Simulation summary

* GeRu4Si3Sr2 [Amm2, No. 38]: LDA average volume per atom 18 Å³ per atom
* Ba2BiNbO6 [C2/m], Sn substituting for Bi, 1 in 4: r2SCAN length of lattice vector a 10.43 Å, b-axis length 6.024 Å, lattice parameter c 6.086 Å, mean distance between the dopant and its 6 nearest neighbours 2.261 Å, ΔV_atom/V_atom -1.223 %
* LaErO3 [Pnma]: r2SCAN lanthanum phonon band centre 129 cm-1, erbium phonon band centre 146 cm-1, oxygen phonon band centre 363 cm-1
* CaGe2Pd5Sr [P4/mmm, No. 123]: r2SCAN (remark: metallic, and in good metals electrons carry most of the heat) ratio of bulk modulus to shear modulus 3.36, longitudinal sound velocity vL 4.02 km/s, transverse elastic wave velocity vt 1.85 km/s, average acoustic velocity 2.09 km/s, Debye temperature TD 234 K, minimal lattice thermal conductivity (k_min) 0.61 W/(m·K)
* β-InSe, ε_[11-20] = +0.5%, uniaxial: r2SCAN+D3(BJ) frequency of the lowest Γ-point optical mode (negative values denote imaginary frequencies) 16.65 cm-1
* MnNi4Zn [C2/m, No. 12]: r2SCAN modulus of rigidity 71.7 GPa, tensile modulus 190 GPa, Poisson ratio 0.32, ρ 8.65 g/cm³, bulk modulus 176 GPa, elastic anisotropy (universal index) 1.9
* CoIO8Sc2 [Cmmm, No. 65]: r2SCAN effective hole mass parallel to a 3.8 m_0, effective mass of holes in the c direction 13 m_0, effective hole mass parallel to b 17 m_0
* Nb7Zr [R-3m, No. 166]: r2SCAN absorptive part of the interband relative permittivity at 3 eV 18, absorptive part of the interband relative permittivity at 5 eV 18
* IrO12Sc6 [R-3, No. 148]: r2SCAN and HSE06 static dielectric constant 24
* Ca2O3Zn [Cmc21, No. 36], Li dopant on a Ca site (LiCa), at the chemical potential limit most favorable to the defect: r2SCAN with HSE06 band edges (remark: further charges may be stable) E_form (EF at midgap) 0.08 eV
* Br2GeSr4Te [P2/m, No. 10]: r2SCAN+rVV10 ΔHf -1.6 eV atom⁻¹
* AgMgPdY [F-43m, No. 216]: PET-OMAD-S (machine-learned potential) modulus of rigidity (Hill average) 20.29 GPa, VRH Young's modulus 56.15 GPa, elastic modulus C11 106.7 GPa, elastic modulus C12 67.64 GPa, elastic modulus C44 20.82 GPa, isotropic Poisson ratio (VRH) 0.384
* O12Sc6W [R-3, No. 148], +2.4% equibiaxial strain in (0001), other strain components zero: r2SCAN computed Eg^dir 3.592 eV
* LiNiPO4 [Cc]: r2SCAN+U ΔHf -2.2 eV atom⁻¹
* C15 Co2Sc, Sc 2p, reference: scandium, in space group 194: r2SCAN binding energy relative to the Fermi level 398.26 eV, XPS binding energy shift -0.04 eV, initial-state CLS -0.37 eV, relaxation contribution to the binding energy shift 0.33 eV
* Ge2La2Pd5 [P4/mmm, No. 123], neutral Pd antisite on the Ge site (PdGe), 36 atoms/cell: r2SCAN near-Fermi-level density of states (DOS, window half-width ≈ 0.4 eV) 0.409 states/eV per atom